Simulation summary

ZrBr (zirconium monobromide) (No. 166) by HSE06 + spin-orbit coupling -> undoped electrical conductivity over relaxation time along the a axis at 300 K 0.91 ×10¹⁸ per Ω m s, undoped electrical conductivity over relaxation time along the a axis at 600 K 6.5 ×10¹⁸ per Ω m s, undoped electrical conductivity over relaxation time along the a axis at 900 K 14 ×10¹⁸ per Ω m s, undoped electrical conductivity over relaxation time along the c axis at 300 K 0.027 ×10¹⁸ per Ω m s
Na2AuBi (No. 63) by HSE06 + spin-orbit coupling -> undoped electrical conductivity over relaxation time along the c axis at 300 K 0.0056 ×10¹⁸ per Ω m s, undoped electrical conductivity over relaxation time along the c axis at 600 K 0.61 ×10¹⁸ per Ω m s, undoped electrical conductivity over relaxation time along the c axis at 900 K 3.6 ×10¹⁸ per Ω m s
Ba5Bi2O2 (P4/mmm) by HSE06 + spin-orbit coupling -> undoped electrical conductivity over relaxation time along the a axis at 300 K 0.028 ×10¹⁸ per Ω m s, undoped electrical conductivity over relaxation time along the a axis at 600 K 0.34 ×10¹⁸ per Ω m s, undoped electrical conductivity over relaxation time along the a axis at 900 K 0.99 ×10¹⁸ per Ω m s, undoped electrical conductivity over relaxation time along the c axis at 300 K 0.038 ×10¹⁸ per Ω m s, undoped electrical conductivity over relaxation time along the c axis at 600 K 0.49 ×10¹⁸ per Ω m s, undoped electrical conductivity over relaxation time along the c axis at 900 K 1.6 ×10¹⁸ per Ω m s
Cs2Te3 (Cmc21) by HSE06 + spin-orbit coupling -> undoped electrical conductivity over relaxation time along the a axis at 600 K 0.00080 ×10¹⁸ per Ω m s, undoped electrical conductivity over relaxation time along the a axis at 900 K 0.042 ×10¹⁸ per Ω m s, undoped electrical conductivity over relaxation time along the c axis at 600 K 0.00046 ×10¹⁸ per Ω m s, undoped electrical conductivity over relaxation time along the c axis at 900 K 0.025 ×10¹⁸ per Ω m s
Ba2Ag2AsP (P-6m2) by r2SCAN + spin-orbit coupling (remark: The undoped crystal's own electrons and holes change the coefficient by 10 μV/K or more up to 10¹⁸ per cm³ at 600 K and up to 10¹⁹ at 900 K, and the second set's often at heavier doping and lower temperature too. Those values hang on the gap, and on giving electrons and holes the same relaxation time. r2SCAN usually makes a gap too narrow. HSE06 gives these bands a gap of 0.74 eV) -> undoped electrical conductivity over relaxation time along the a axis at 300 K 0.00051 ×10¹⁸ per Ω m s, undoped electrical conductivity over relaxation time along the a axis at 600 K 0.14 ×10¹⁸ per Ω m s, undoped electrical conductivity over relaxation time along the a axis at 900 K 1.2 ×10¹⁸ per Ω m s, undoped electrical conductivity over relaxation time along the c axis at 300 K 0.00012 ×10¹⁸ per Ω m s, undoped electrical conductivity over relaxation time along the c axis at 600 K 0.026 ×10¹⁸ per Ω m s, undoped electrical conductivity over relaxation time along the c axis at 900 K 0.18 ×10¹⁸ per Ω m s
AuInSnSe3 (No. 63) by HSE06 + spin-orbit coupling -> undoped electrical conductivity over relaxation time along the c axis at 300 K 1.4e-05 ×10¹⁸ per Ω m s, undoped electrical conductivity over relaxation time along the c axis at 600 K 0.016 ×10¹⁸ per Ω m s, undoped electrical conductivity over relaxation time along the c axis at 900 K 0.20 ×10¹⁸ per Ω m s
Sr4BiAsO (No. 107) by r2SCAN + spin-orbit coupling -> undoped electrical conductivity over relaxation time along the a axis at 600 K 0.00020 ×10¹⁸ per Ω m s, undoped electrical conductivity over relaxation time along the a axis at 900 K 0.010 ×10¹⁸ per Ω m s, undoped electrical conductivity over relaxation time along the c axis at 600 K 2.7e-05 ×10¹⁸ per Ω m s, undoped electrical conductivity over relaxation time along the c axis at 900 K 0.0014 ×10¹⁸ per Ω m s
Ge3SeS2 (No. 11) by HSE06 + spin-orbit coupling -> ratio of electrical conductivity to relaxation time along the highest-conductivity axis at 600 K without doping 0.0015 ×10¹⁸ per Ω m s, ratio of electrical conductivity to relaxation time along the highest-conductivity axis at 900 K without doping 0.046 ×10¹⁸ per Ω m s, relaxation-time-normalized conductivity at 600 K (undoped, second-highest principal value) 0.0014 ×10¹⁸ per Ω m s, relaxation-time-normalized conductivity at 900 K (undoped, second-highest principal value) 0.045 ×10¹⁸ per Ω m s, undoped conductivity-to-relaxation-time ratio in the third most conductive principal direction at 600 K 0.00042 ×10¹⁸ per Ω m s, undoped conductivity-to-relaxation-time ratio in the third most conductive principal direction at 900 K 0.014 ×10¹⁸ per Ω m s
AgAsSe2 (R-3m) by HSE06 + spin-orbit coupling -> undoped electrical conductivity over relaxation time along the a axis at 300 K 0.0049 ×10¹⁸ per Ω m s, undoped electrical conductivity over relaxation time along the a axis at 600 K 0.65 ×10¹⁸ per Ω m s, undoped electrical conductivity over relaxation time along the a axis at 900 K 4.5 ×10¹⁸ per Ω m s, undoped electrical conductivity over relaxation time along the c axis at 300 K 0.0025 ×10¹⁸ per Ω m s, undoped electrical conductivity over relaxation time along the c axis at 600 K 0.38 ×10¹⁸ per Ω m s, undoped electrical conductivity over relaxation time along the c axis at 900 K 2.8 ×10¹⁸ per Ω m s
AgZn2GaSe4 (No. 6) by r2SCAN + spin-orbit coupling (remark: The undoped crystal's own electrons and holes change the coefficient by 10 μV/K or more up to 10¹⁹ per cm³ at 300 K, up to 10²⁰ at 600 K and up to 10²⁰ at 900 K, and the second set's often at heavier doping and lower temperature too. Those values, of which some even have their sign reversed, hang on the gap, and on giving electrons and holes the same relaxation time. r2SCAN usually makes a gap too narrow. HSE06 gives these bands a gap of 0.53 eV) -> ratio of electrical conductivity to relaxation time along the highest-conductivity axis at 300 K without doping 0.81 ×10¹⁸ per Ω m s, ratio of electrical conductivity to relaxation time along the highest-conductivity axis at 600 K without doping 2.4 ×10¹⁸ per Ω m s, ratio of electrical conductivity to relaxation time along the highest-conductivity axis at 900 K without doping 4.5 ×10¹⁸ per Ω m s, relaxation-time-normalized conductivity at 300 K (undoped, second-highest principal value) 0.37 ×10¹⁸ per Ω m s, relaxation-time-normalized conductivity at 600 K (undoped, second-highest principal value) 1.4 ×10¹⁸ per Ω m s, relaxation-time-normalized conductivity at 900 K (undoped, second-highest principal value) 2.9 ×10¹⁸ per Ω m s
Y2Se2S (Cmcm) by r2SCAN + spin-orbit coupling (remark: The undoped crystal's own electrons and holes change the coefficient by 10 μV/K or more up to 10¹⁸ per cm³ at 900 K, and the second set's often at heavier doping and lower temperature too. Those values hang on the gap, and on giving electrons and holes the same relaxation time. r2SCAN usually makes a gap too narrow. HSE06 gives these bands a gap of 1.27 eV) -> electrical conductivity per relaxation time σ/τ of the undoped material at 600 K 0.00064 ×10¹⁸ per Ω m s, electrical conductivity per relaxation time σ/τ of the undoped material at 900 K 0.020 ×10¹⁸ per Ω m s
CaAl2Si2-type BaCd2As2 by r2SCAN + spin-orbit coupling (remark: The undoped crystal's own electrons and holes change the coefficient by 10 μV/K or more up to 10¹⁹ per cm³ at 900 K, and the second set's often at heavier doping and lower temperature too. Those values hang on the gap, and on giving electrons and holes the same relaxation time. r2SCAN usually makes a gap too narrow. HSE06 gives these bands a gap of 0.88 eV) -> undoped electrical conductivity over relaxation time along the a axis at 600 K 0.010 ×10¹⁸ per Ω m s, undoped electrical conductivity over relaxation time along the a axis at 900 K 0.17 ×10¹⁸ per Ω m s, undoped electrical conductivity over relaxation time along the c axis at 600 K 0.0017 ×10¹⁸ per Ω m s, undoped electrical conductivity over relaxation time along the c axis at 900 K 0.034 ×10¹⁸ per Ω m s
BaSrAuN (Cmcm) by r2SCAN + spin-orbit coupling (remark: The undoped crystal's own electrons and holes change the coefficient by 10 μV/K or more up to 10¹⁹ per cm³ at 300 K, up to 10²⁰ at 600 K and up to 10²¹ at 900 K, and the second set's often at heavier doping and lower temperature too. Those values, of which some even have their sign reversed, hang on the gap, and on giving electrons and holes the same relaxation time. r2SCAN usually makes a gap too narrow) -> undoped electrical conductivity over relaxation time along the a axis at 300 K 0.15 ×10¹⁸ per Ω m s, undoped electrical conductivity over relaxation time along the a axis at 600 K 2.1 ×10¹⁸ per Ω m s, undoped electrical conductivity over relaxation time along the a axis at 900 K 6.7 ×10¹⁸ per Ω m s, undoped electrical conductivity over relaxation time along the b axis at 300 K 0.068 ×10¹⁸ per Ω m s, undoped electrical conductivity over relaxation time along the b axis at 600 K 0.60 ×10¹⁸ per Ω m s, undoped electrical conductivity over relaxation time along the b axis at 900 K 1.2 ×10¹⁸ per Ω m s
Ag2Te2O7 (Imma) by r2SCAN + spin-orbit coupling (remark: The undoped crystal's own electrons and holes change the coefficient by 10 μV/K or more up to 10²¹ per cm³ at 300 K, up to 10²¹ at 600 K and up to 10²¹ at 900 K, and the second set's often at heavier doping and lower temperature too. Those values, of which some even have their sign reversed, hang on the overlap, and on giving electrons and holes the same relaxation time. r2SCAN can close a real gap. HSE06 gives these bands a gap of 0.65 eV; The holes are so heavy that they may hop rather than move in bands, which the calculation assumes) -> undoped electrical conductivity over relaxation time along the a axis at 300 K 5.1 ×10¹⁸ per Ω m s, undoped electrical conductivity over relaxation time along the a axis at 600 K 12 ×10¹⁸ per Ω m s, undoped electrical conductivity over relaxation time along the a axis at 900 K 18 ×10¹⁸ per Ω m s, undoped electrical conductivity over relaxation time along the b axis at 300 K 7.3 ×10¹⁸ per Ω m s, undoped electrical conductivity over relaxation time along the b axis at 600 K 15 ×10¹⁸ per Ω m s, undoped electrical conductivity over relaxation time along the b axis at 900 K 23 ×10¹⁸ per Ω m s
HoAgSn (P63mc) by DFT-HSE06 -> undoped electrical conductivity over relaxation time along the a axis at 300 K 110 ×10¹⁸ per Ω m s, undoped electrical conductivity over relaxation time along the a axis at 600 K 110 ×10¹⁸ per Ω m s, undoped electrical conductivity over relaxation time along the a axis at 900 K 110 ×10¹⁸ per Ω m s, undoped electrical conductivity over relaxation time along the c axis at 300 K 42 ×10¹⁸ per Ω m s, undoped electrical conductivity over relaxation time along the c axis at 600 K 43 ×10¹⁸ per Ω m s, undoped electrical conductivity over relaxation time along the c axis at 900 K 45 ×10¹⁸ per Ω m s
Ba2Sn (No. 62) by HSE06 + spin-orbit coupling -> undoped electrical conductivity over relaxation time along the c axis at 300 K 0.00034 ×10¹⁸ per Ω m s, undoped electrical conductivity over relaxation time along the c axis at 600 K 0.041 ×10¹⁸ per Ω m s, undoped electrical conductivity over relaxation time along the c axis at 900 K 0.28 ×10¹⁸ per Ω m s
Nb2S9 (No. 2) by r2SCAN + spin-orbit coupling (remark: The undoped crystal's own electrons and holes change the coefficient by 10 μV/K or more up to 10¹⁸ per cm³ at 900 K, and the second set's often at heavier doping and lower temperature too. Those values hang on the gap, and on giving electrons and holes the same relaxation time. r2SCAN usually makes a gap too narrow. HSE06 gives these bands a gap of 2.04 eV) -> electrical conductivity per relaxation time σ/τ of the undoped material at 600 K 1.6e-05 ×10¹⁸ per Ω m s, electrical conductivity per relaxation time σ/τ of the undoped material at 900 K 0.0016 ×10¹⁸ per Ω m s
In4Se3 (tetraindium triselenide) (No. 58) by r2SCAN + spin-orbit coupling (remark: The undoped crystal's own electrons and holes change the coefficient by 10 μV/K or more up to 10¹⁸ per cm³ at 600 K and up to 10¹⁹ at 900 K, and the second set's often at heavier doping and lower temperature too. Those values, of which some even have their sign reversed, hang on the gap, and on giving electrons and holes the same relaxation time. r2SCAN usually makes a gap too narrow. HSE06 gives these bands a gap of 0.59 eV) -> electrical conductivity per relaxation time σ/τ of the undoped material at 300 K 0.00040 ×10¹⁸ per Ω m s, electrical conductivity per relaxation time σ/τ of the undoped material at 600 K 0.054 ×10¹⁸ per Ω m s, electrical conductivity per relaxation time σ/τ of the undoped material at 900 K 0.37 ×10¹⁸ per Ω m s
CaCuScSe3 (No. 11) by r2SCAN + spin-orbit coupling (remark: The undoped crystal's own electrons and holes change the coefficient by 10 μV/K or more up to 10¹⁸ per cm³ at 600 K and up to 10¹⁹ at 900 K, and the second set's often at heavier doping and lower temperature too. Those values, of which some even have their sign reversed, hang on the gap, and on giving electrons and holes the same relaxation time. r2SCAN usually makes a gap too narrow. HSE06 gives these bands a gap of 1.21 eV) -> undoped conductivity-to-relaxation-time ratio in the third most conductive principal direction at 300 K 4.9e-06 ×10¹⁸ per Ω m s, undoped conductivity-to-relaxation-time ratio in the third most conductive principal direction at 600 K 0.0021 ×10¹⁸ per Ω m s, undoped conductivity-to-relaxation-time ratio in the third most conductive principal direction at 900 K 0.018 ×10¹⁸ per Ω m s
TmCuGe (P63/mmc) by r2SCAN + spin-orbit coupling (remark: The undoped crystal's own electrons and holes change the coefficient by 10 μV/K or more up to 10²¹ per cm³ at 300 K, up to 10²¹ at 600 K and up to 10²¹ at 900 K, and the second set's often at heavier doping and lower temperature too. Those values, of which some even have their sign reversed, hang on the overlap, and on giving electrons and holes the same relaxation time. r2SCAN can close a real gap. In the DFT code and without spin-orbit coupling, HSE06 gives these bands no gap) -> electrical conductivity per relaxation time σ/τ of the undoped material at 300 K 180 ×10¹⁸ per Ω m s, electrical conductivity per relaxation time σ/τ of the undoped material at 600 K 180 ×10¹⁸ per Ω m s, electrical conductivity per relaxation time σ/τ of the undoped material at 900 K 180 ×10¹⁸ per Ω m s
Ba2GaSnAs (No. 11) by r2SCAN + spin-orbit coupling (remark: The undoped crystal's own electrons and holes change the coefficient by 10 μV/K or more up to 10¹⁹ per cm³ at 300 K, up to 10²⁰ at 600 K and up to 10²⁰ at 900 K, and the second set's often at heavier doping and lower temperature too. Those values hang on the gap, and on giving electrons and holes the same relaxation time. r2SCAN usually makes a gap too narrow. HSE06 gives these bands a gap of 0.22 eV) -> ratio of electrical conductivity to relaxation time along the highest-conductivity axis at 300 K without doping 3.1 ×10¹⁸ per Ω m s, ratio of electrical conductivity to relaxation time along the highest-conductivity axis at 600 K without doping 11 ×10¹⁸ per Ω m s, ratio of electrical conductivity to relaxation time along the highest-conductivity axis at 900 K without doping 20 ×10¹⁸ per Ω m s, relaxation-time-normalized conductivity at 300 K (undoped, second-highest principal value) 0.85 ×10¹⁸ per Ω m s, relaxation-time-normalized conductivity at 600 K (undoped, second-highest principal value) 2.6 ×10¹⁸ per Ω m s, relaxation-time-normalized conductivity at 900 K (undoped, second-highest principal value) 4.5 ×10¹⁸ per Ω m s
AgSbS (No. 62) by r2SCAN + spin-orbit coupling (remark: The undoped crystal's own electrons and holes change the coefficient by 10 μV/K or more up to 10¹⁸ per cm³ at 300 K, up to 10¹⁹ at 600 K and up to 10²⁰ at 900 K, and the second set's often at heavier doping and lower temperature too. Those values, of which some even have their sign reversed, hang on the gap, and on giving electrons and holes the same relaxation time. r2SCAN usually makes a gap too narrow) -> undoped electrical conductivity over relaxation time along the c axis at 300 K 0.010 ×10¹⁸ per Ω m s, undoped electrical conductivity over relaxation time along the c axis at 600 K 0.33 ×10¹⁸ per Ω m s, undoped electrical conductivity over relaxation time along the c axis at 900 K 1.4 ×10¹⁸ per Ω m s
HfBe5 (No. 191) by HSE06 + spin-orbit coupling -> undoped electrical conductivity over relaxation time along the a axis at 300 K 330 ×10¹⁸ per Ω m s, undoped electrical conductivity over relaxation time along the a axis at 600 K 330 ×10¹⁸ per Ω m s, undoped electrical conductivity over relaxation time along the a axis at 900 K 330 ×10¹⁸ per Ω m s, undoped electrical conductivity over relaxation time along the c axis at 300 K 310 ×10¹⁸ per Ω m s, undoped electrical conductivity over relaxation time along the c axis at 600 K 320 ×10¹⁸ per Ω m s, undoped electrical conductivity over relaxation time along the c axis at 900 K 320 ×10¹⁸ per Ω m s
naldrettite (Pd2Sb) by HSE06 + spin-orbit coupling -> undoped electrical conductivity over relaxation time along the c axis at 300 K 180 ×10¹⁸ per Ω m s, undoped electrical conductivity over relaxation time along the c axis at 600 K 180 ×10¹⁸ per Ω m s, undoped electrical conductivity over relaxation time along the c axis at 900 K 190 ×10¹⁸ per Ω m s
MgPtO3 (No. 161) by r2SCAN + spin-orbit coupling (remark: The undoped crystal's own electrons and holes change the coefficient by 10 μV/K or more up to 10¹⁸ per cm³ at 900 K, and the second set's often at heavier doping and lower temperature too. Those values hang on the gap, and on giving electrons and holes the same relaxation time. r2SCAN usually makes a gap too narrow. HSE06 gives these bands a gap of 2.71 eV) -> electrical conductivity per relaxation time σ/τ of the undoped material at 900 K 0.0022 ×10¹⁸ per Ω m s
Ca2Bi2O7 (Imma) by r2SCAN + spin-orbit coupling (remark: The undoped crystal's own electrons and holes change the coefficient by 10 μV/K or more up to 10¹⁹ per cm³ at 900 K, and the second set's often at heavier doping and lower temperature too. Those values, of which some even have their sign reversed, hang on the gap, and on giving electrons and holes the same relaxation time. r2SCAN usually makes a gap too narrow. HSE06 gives these bands a gap of 1.93 eV) -> electrical conductivity per relaxation time σ/τ of the undoped material at 600 K 0.00058 ×10¹⁸ per Ω m s, electrical conductivity per relaxation time σ/τ of the undoped material at 900 K 0.029 ×10¹⁸ per Ω m s